Calculated properties

At the GFN1-xTB (tight binding) level, a neutral Si vacancy (site 4 of 5) in GeSi5C5Sn (P3m1) (36-atom cell) shows a DOS near E_F (about ±0.4 eV) of 0.258 states/eV per atom.

According to r2SCAN, K2Na(SCN)3 (R3) has a D_calc of 1.71 g/cm^3, a formation energy with respect to competing phases of 73 meV atom⁻¹ and a cohesion energy of 4.55 eV/atom.